Computed values

At the r2SCAN meta-GGA level, Co<sub>2</sub>Pt<sub>9</sub> in C2/m shows a volume of the conventional unit cell (22 atoms) of 324.1 Å³. At the r2SCAN meta-GGA level, Hf<sub>2</sub>MoTl in P4/mmm shows a unit cell volume (4 atoms) of 80.80 Å³. According to optPBE-vdW, MgScNi in I4mm has a unit cell volume of 108.9 Å³, a number of formula units Z of 2 and a volume per atom of 18.15 Å³. At the r2SCAN meta-GGA level, RuAgO<sub>4</sub> in I4<sub>1</sub>/a shows a cell volume of 306.9 Å³ and a number of formula units Z of 4. According to rVV10, C<sub>2</sub>H<sub>4</sub>Te<sub>2</sub> in Pna2<sub>1</sub> has a cell volume V of 538.6 Å³ and a number of formula units Z of 4. According to MACE-MPA-0 (machine-learned potential), AlCoNi in P3m1 has a unit-cell volume of 35.05 Å³ and a number of atoms in the cell of 3. At the DFT (PBEsol) level, NbRuCoTi in F-43m (remark: not the ground state) shows a unit cell volume (Z = 4) of 227.1 Å³. At the r2SCAN meta-GGA level, Zn2Al in Fm-3m shows a conventional cell volume of 211.8 Å³ and a number of atoms in the cell of 12. According to rigid-ion Morse (force field), Zn<sub>2</sub>SiO<sub>4</sub> (zinc silicate) in I-42d has a cell volume V of 317.2 Å³ and a number of formula units Z of 4. At the DFT-LDA level, In<sub>2</sub>TeS in R-3m shows a unit cell volume (hexagonal axes) of 300.8 Å³, a number of formula units Z of 3 and a volume per atom of 25.07 Å³. According to r2SCAN meta-GGA, NaLi2SbBr6 in R-3 has a unit cell volume (hexagonal axes, Z = 3) of 861.2 Å³. According to r2SCAN meta-GGA, Ba<sub>2</sub>Ni<sub>2</sub>Hg in Cmmm has a unit cell volume of 274.4 Å³ and a number of atoms in the cell of 10. According to r2SCAN meta-GGA, La2Pd3NiAl2 in P3m1 has a unit cell volume of 162.4 Å³ and a number of atoms in the cell of 8. At the r²SCAN+U level, BaNdFe<sub>2</sub>O<sub>5</sub> in P4/mmm shows a unit cell volume of 119.8 Å³ and a number of atoms in the cell of 9. According to PET-OMAD-S (machine-learned potential), RuAl<sub>2</sub> in I4/mmm has a unit cell volume of 81.96 Å³ and a number of atoms in the cell of 6. At the PET-OMat-S (machine-learned potential) level, MnCoSb<sub>6</sub> in C2/m shows a volume of the conventional unit cell (32 atoms) of 790.8 Å³. At the r²SCAN+U level, MnFe2F8 in Fmmm shows a cell volume of 1192 Å³ and a number of formula units Z of 8. According to rVV10, Ge2PtS2Te2 in C2/m has a unit cell volume of 345.1 Å³, a number of formula units Z of 2 and a volume per atom of 24.65 Å³. According to MACE-MPA-0+D3(BJ) (machine-learned potential), NaTaO<sub>3</sub> (sodium tantalate) in R3c has a unit-cell volume (hexagonal axes, 30 atoms) of 359.5 Å³. According to PET-OMAD-S (machine-learned potential), SrMgAgSn<sub>2</sub> in I-4m2 has a cell volume V (Z = 2) of 256.8 Å³ and a volume per atom of 25.68 Å³. At the DFT (PBE) level, Pt<sub>4</sub>Pd<sub>2</sub>GeSi<sub>2</sub> in Immm shows a cell volume (18 atoms) of 292.6 Å³ and a volume per atom of 16.26 Å³. At the r²SCAN+rVV10 level, Ge<sub>3</sub>Se<sub>4</sub> in Pm shows a unit cell volume of 173.2 Å³ and a number of formula units Z of 1. According to DFT (PBEsol), Ga<sub>3</sub>Se<sub>3</sub>S in R-3m has a unit cell volume (hexagonal axes, 42 atoms) of 897.7 Å³. At the rev-vdW-DF2 level, ScBiSb<sub>2</sub>S<sub>6</sub> in Cm shows a conventional cell volume of 463.9 Å³ and a number of formula units Z of 2. At the PET-MAD-S 1.6 (machine-learned potential) level, Ca<sub>2</sub>Pd<sub>3</sub>Sb<sub>2</sub> in C2/m shows a cell volume V (Z = 2) of 303.6 Å³. At the DFT (PBE) level, Mg<sub>2</sub>Nd<sub>5</sub>Ni<sub>2</sub>In<sub>2</sub> in Pbam shows a cell volume of 568.3 Å³ and a number of formula units Z of 2. At the vdW-DF-cx level, Tl4PbTe3 in I4/mcm shows a cell volume of 1011 Å³, a number of atoms in the cell of 32 and a volume per atom of 31.59 Å³. According to r2SCAN meta-GGA, TlGeSbO<sub>6</sub> in P312 has a cell volume (9 atoms) of 107.3 Å³. According to r2SCAN meta-GGA, TiBiO<sub>3</sub> in Pm-3m has a volume of the unit cell of 61.08 Å³ and a number of atoms in the cell of 5. According to r2SCAN meta-GGA, Mg<sub>2</sub>Ga<sub>4</sub>Sn in P-1 has a conventional cell volume of 287.6 Å³ and a number of atoms in the cell of 14. According to r2SCAN meta-GGA, Zn<sub>4</sub>SSe<sub>3</sub> in Pmm2 has a unit-cell volume of 175.2 Å³, a number of formula units Z of 1 and a volume per atom of 21.90 Å³. According to r²SCAN+SOC, GeHgSTe in P4/mmm has a unit-cell volume (4 atoms) of 97.59 Å³ and a volume per atom of 24.40 Å³.